| formula | symmetry | functional | result |
|---|---|---|---|
| rhombohedral AlInO$_3$ | R3c, #161 | SevenNet-l3i5+D3(BJ) (machine-learned potential) | conventional cell volume (hexagonal axes) 310.0 Å³; number of atoms in the cell 30 |
| trigonal F$_6$LiNaSn | P312, #149 | PET-MAD-S 1.6 (machine-learned potential) | conventional cell volume (Z = 1) 108.1 Å³; volume per atom 12.01 Å³ |
| monoclinic NiPd$_2$PtSi$_4$ | Pm, #6 | DFT (PBE) | conventional cell volume 116.5 Å³; number of formula units Z 1 |
| tetragonal Al$_8$Mn$_4$U | I4/mmm, #139 | r2SCAN meta-GGA | conventional cell volume (Z = 2) 405.1 Å³ |
| tetragonal MoOSe | P4/nmm, #129 | SevenNet-0 (machine-learned potential) | conventional cell volume (Z = 2) 112.0 Å³ |
| hexagonal Sb$_3$Th$_5$ | P6$_3$/mcm, #193 | PET-MAD-S 1.6 (machine-learned potential) | conventional cell volume (16 atoms) 484.9 Å³; volume per atom 30.31 Å³ |
| monoclinic FeIn$_2$SSe$_3$ | P2$_1$/m, #11 | r2SCAN+rVV10 | conventional cell volume 354.6 Å³; number of atoms in the cell 14; volume per atom 25.33 Å³ |
| rhombohedral B$_2$H$_2$N$_5$Sc$_7$ | R3m, #160 | r2SCAN meta-GGA | conventional cell volume (hexagonal axes, Z = 3) 510.7 Å³ |
| Ca2FeAlO5 | Ima2 | r2SCAN+U | conventional cell volume 418.7 Å³; number of formula units Z 4 |
| monoclinic Ca$_2$NbNiO$_6$ | P2$_1$/m, #11 | PBE+U | conventional cell volume 239.0 Å³; number of formula units Z 2 |
| trigonal AlCuIr | P3m1, #156 | DFT (PBEsol) | conventional cell volume (Z = 1) 40.18 Å³ |
| hexagonal Mo$_2$NbTe$_6$ | P$\bar{6}$m2, #187 | rev-vdW-DF2 | conventional cell volume (Z = 1) 239.8 Å³ |
| monoclinic C$_2$HfTa$_3$ | C2/m, #12 | PET-OMAD-S (machine-learned potential) | conventional cell volume (Z = 4) 338.2 Å³ |
| SnC7 | Cm | DFT-LDA | conventional cell volume (16 atoms) 159.8 Å³ |
| KNa2Cl3 | Immm | DFT (PBE) | conventional cell volume 315.0 Å³; number of formula units Z 2 |
| trigonal AlGaN$_3$Y | P3m1, #156 | DFT (PBEsol) | conventional cell volume (Z = 1) 63.97 Å³; volume per atom 10.66 Å³ |
| tetragonal Bi$_2$GeMg | I$\bar{4}$2d, #122 | SG4 | conventional cell volume (Z = 4) 540.8 Å³ |
| tetragonal CoIrV$_6$ | I4/mmm, #139 | PET-OMat-S (machine-learned potential) | conventional cell volume (Z = 2) 210.5 Å³ |
| tetragonal Al$_3$Fe$_4$Mn | I4/mmm, #139 | r2SCAN meta-GGA | conventional cell volume 201.4 Å³; number of formula units Z 2 |
| cubic PdSeTe | P2$_1$3, #198 | r2SCAN meta-GGA | conventional cell volume (Z = 4) 270.9 Å³ |
| triclinic Ag$_2$Cr$_3$O$_{10}$ | P1, #1 | r2SCAN+U | conventional cell volume 230.4 Å³; number of atoms in the cell 15; volume per atom 15.36 Å³ |
| rhombohedral HgMg$_3$Se$_3$Te | R3m, #160 | DFT (PBEsol) | conventional cell volume (hexagonal axes) 680.8 Å³; number of formula units Z 3; volume per atom 28.37 Å³ |
| cubic BaFeGa$_3$ | Pm$\bar{3}$m, #221 | r2SCAN meta-GGA | conventional cell volume (5 atoms) 106.2 Å³ |
| cubic Cr$_3$Pd | Pm$\bar{3}$n, #223 | PET-OMat-S (machine-learned potential) | conventional cell volume 106.6 Å³; number of atoms in the cell 8 |